Computed values

O3-type Na₃BiNi₂O₆
functional: r2SCAN+U
density: 6.02 g/cm³
energy above competing phases: -32 meV/atom

LiAlTe2 in I-42d, Li vacancy
functional: r2SCAN+rVV10 with HSE06 band edges
remark: further charges may be stable
emission width at 300 K (electron capture at charge 0): 0.29 eV